DFT results

| crystal | symmetry | system | functional | remark | result | lab value |
|---|---|---|---|---|---|---|
| TiMo5Si2 | P-4m2 | (110)-oriented surface, outermost layer a half-occupied layer of Si, subsurface 2 Mo | r2SCAN | - | electron work function 4.61 eV | - |
| AgS2O7 | P-1 | - | HSE06 | - | calculated minimum direct band gap 1.98 eV | - |
| In(OH)3 | R-3 | - | PBEsol | - | E_form -1.34 eV per atom | In(OH)3 (Im-3): formation enthalpy -895 kJ/mol (298 K) |
| La6AgAl5 | Cmmm | - | r2SCAN | - | imaginary dielectric function ε_2 (interband only) at 3 eV 10; imaginary dielectric function ε_2 (interband only) at 5 eV 4.8 | - |
| RbV5Te8 | C2/m | - | r2SCAN+rVV10 | - | worst-axis ρ_0λ 223 ×10⁻¹⁶ Ω m²; degree of spin polarization of the current 70 % | - |
| GaAs0.8125P0.1875/MgS on Ge(110) | - | - | HSE06 + SOC | this method failed a lab check: barrier for electrons | conduction band offset ΔE_c (positive if lower in GaAs0.8125P0.1875) 0.474 eV | - |
| Ga(NO2)(NO3)4 | C2 | - | HSE06 | - | calculated minimum direct band gap 3.72 eV | - |
| Nb(110) on Pt2Si(101) (ThH2 structure) | - | - | r2SCAN+rVV10 | this method failed its lab check | interfacial work of separation 3.95 J m-2; work of adhesion (lesser of the work of separation and twice the metal surface energy) 3.95 J m-2; contact angle 54 deg | - |
| Zr3CoNiRhAl3 | P-6 | - | r2SCAN | metallic, and in good metals electrons carry most of the heat | B/G ratio 2.33; longitudinal sound velocity v_L 5.96 km/s; transverse speed of sound 3.11 km/s; Debye sound velocity v_D 3.48 km/s; Debye temperature 410 K; minimum lattice thermal conductivity κ_min 1.1 W/m-K | - |
| Ta5AlB2 | I4/mcm | - | r2SCAN | - | ⟨q_Bader⟩(Ta) 0.65 e; ⟨q_Bader⟩(Al) -0.33 e; ⟨q_Bader⟩(B) -1.46 e | - |
| PaPdGa5 | P4/mmm | - | Eliashberg theory (on r2SCAN's linear response, with PBEsol's spin-orbit correction) | - | γ (r2SCAN, with SOC correction if any) 6.41 mJ/(mol K²); T_c (anisotropic Eliashberg, r2SCAN, any SOC correction included) 0.0 K; electron-phonon coupling constant 0.21; isotropic Eliashberg T_c 0.0 K; λ⟨ω²⟩ (r2SCAN, with any SOC correction) 48 meV²; α²F-weighted log-average phonon energy from r2SCAN, including any correction for SOC 12.9 meV | - |
| AgMgF3 | Pnma | - | HSE06 | - | calculated band gap 4.26 eV | - |
| RaTiO3 | Amm2 | - | DD-r2SCANH with spin-orbit coupling | - | DD-r2SCANH minimum direct gap minus fundamental gap 0.31 eV | - |
| Cu6Al19Se32 | Cm | - | r2SCAN | - | E_form -0.88 eV per atom | - |
| HfNb8B12 | Immm | - | r2SCAN | - | average interband ε₂ between 800 and 2500 nm 38 | - |
| Mg2RuZn6 | C2/m | - | r2SCAN | - | spectral extent of optical hyperbolicity 0.00 eV; average interband ε₂ between 800 and 2500 nm 47 | - |